K2NpGeTe4 (#10) was studied in r²SCAN+rVV10, where its EFG tensor eigenvalue Vzz for Ge equals 2.44 ×10²¹ V/m², its asymmetry parameter of the electric field gradient at Ge equals 0.34, its Ge quadrupolar coupling magnitude equals 11.6 MHz and its highest-frequency Ge NQR line equals 1.91 MHz.
Within r²SCAN+rVV10, Ca2Ni (#12) is found to have an EFG tensor eigenvalue Vzz for Ni of -1.14 ×10²¹ V/m², an asymmetry parameter of the electric field gradient at Ni of 0.04, a Ni quadrupolar coupling magnitude of 4.46 MHz and a highest-frequency Ni NQR line of 2.23 MHz.
Within r2SCAN, Ca2Ni6GeC (#166) is found to have an EFG tensor eigenvalue Vzz for Ca of 0.32 ×10²¹ V/m², an asymmetry parameter of the electric field gradient at Ca of 0.00, a Ca quadrupolar coupling magnitude of 0.311 MHz, a highest-frequency Ca NQR line of 0.067 MHz, an EFG tensor eigenvalue Vzz for Ni of -0.53 ×10²¹ V/m² and an asymmetry parameter of the electric field gradient at Ni of 0.92.
BaLa2Rh9 (#166) was studied in r2SCAN, where its EFG tensor eigenvalue Vzz for Ba equals 8.43 ×10²¹ V/m², its asymmetry parameter of the electric field gradient at Ba equals 0.00, its Ba quadrupolar coupling magnitude equals 48.1 MHz, its highest-frequency Ba NQR line equals 24.1 MHz, its EFG tensor eigenvalue Vzz for La equals 3.35 ×10²¹ V/m² and its asymmetry parameter of the electric field gradient at La equals 0.00.
LiAg3Mn2O6 (#12) was studied in r²SCAN+U, where its EFG tensor eigenvalue Vzz for Li equals 0.01 ×10²¹ V/m², its asymmetry parameter of the electric field gradient at Li equals 0.05, its Li quadrupolar coupling magnitude equals 0.0098 MHz, its highest-frequency Li NQR line equals 0.0049 MHz, its EFG tensor eigenvalue Vzz for Mn equals 1.91 ×10²¹ V/m² and its asymmetry parameter of the electric field gradient at Mn equals 0.06.
Within r2SCAN, Ac3ScP2N6 (#164) is found to have an EFG tensor eigenvalue Vzz for N of 2.41 ×10²¹ V/m², an asymmetry parameter of the electric field gradient at N of 0.42, a N quadrupolar coupling magnitude of 1.19 MHz and a highest-frequency N NQR line of 1.02 MHz.
Within r2SCAN, Ca2Ag4InSn3 (#115) is found to have an EFG tensor eigenvalue Vzz for Ca of 1.26 ×10²¹ V/m², an asymmetry parameter of the electric field gradient at Ca of 0.27, a Ca quadrupolar coupling magnitude of 1.25 MHz, a highest-frequency Ca NQR line of 0.265 MHz, an EFG tensor eigenvalue Vzz for In of -5.50 ×10²¹ V/m² and an asymmetry parameter of the electric field gradient at In of 0.00.
Hf2ZrFe4Si4 (#71) was studied in r2SCAN, where its EFG tensor eigenvalue Vzz for Hf equals 6.56 ×10²¹ V/m², its asymmetry parameter of the electric field gradient at Hf equals 0.71, its Hf quadrupolar coupling magnitude equals 535 MHz, its highest-frequency Hf NQR line equals 108 MHz, its EFG tensor eigenvalue Vzz for Zr equals 3.70 ×10²¹ V/m² and its asymmetry parameter of the electric field gradient at Zr equals 0.24.